{"formula": "hexagonal YRu₆As₄", "sg": "P6̄m2", "case": "99Ru Mössbauer spectroscopy", "xc": "r²SCAN", "average Mössbauer isomer shift (IS) referenced to ruthenium metal [mm/s]": -0.57}
{"formula": "Hf2Ru3In", "sg": "P4/mmm", "case": "99Ru Mössbauer spectrum", "xc": "r²SCAN", "average Mössbauer isomer shift (IS) referenced to ruthenium metal [mm/s]": -0.32}